Calculated properties

hexagonal C(0001)/SrNb4O6(001)
functional: r²SCAN+rVV10
W_sep: 0.809 J m⁻²
shortest interfacial contact distance: 2.97 Å
work function of the film minus that of the substrate: 2.91 eV